r2SCAN meta-GGA run on monoclinic URbO3F (#11) finished: EFG tensor eigenvalue Vzz for F = -3.49 ×10²¹ V/m², electric field gradient asymmetry η at the fluorine nucleus = 0.91